First-principles data

## La3US4 (No. 65)
PBE results
net magnetisation: 0.00 μB per formula unit

## Zn2Cr7SbSe2S6 (P-31m)
r2SCAN results
net moment: 27.0 μB/formula unit

## ThCr2Si2-type SrCo2Si2
r2SCAN results
net magnetic moment: 0.00 μB/formula unit

## La3PuO8 (No. 63)
r2SCAN results
magnetic moment: 0.00 μB per formula unit

## Ta2O3Cl3 (No. 72)
HSEsol results
magnetic moment per formula unit: 0.00 μB

## KBrF6 (No. 166)
r²SCAN+rVV10 results
net magnetic moment: 0.00 μB/formula unit

## RhCo3 (No. 123)
LDA results
remark: another spin order may be lower
magnetic moment: 4.81 μB/formula unit

## Ga3Al2N5 (P-6m2)
r2SCAN results
total magnetic moment per formula unit: 0.00 μB

## Pd8Pt7RuF48 (No. 148)
r²SCAN0 results
remark: the magnetic order is undecided
magnetic moment per formula unit: 18.00 μB

## GdSiCl (P-3m1)
r²SCAN+rVV10 results
total magnetic moment per formula unit: 0.00 μB

## ScAlN2 (No. 26)
r2SCAN results
magnetic moment per formula unit: 0.00 μB

## Mn2O(AsO4) (No. 58)
r²SCAN+U results
total magnetic moment per formula unit: 0.00 μB